Task: estimate the DFT-r2SCAN result for SnSb2O6 [#15] (-2.4% isotropic strain within the (001) plane) (remark: doubtful: two programs disagree under PBEsol).
Answer: shortest distance from O to its first shell of neighbours 1.890 Å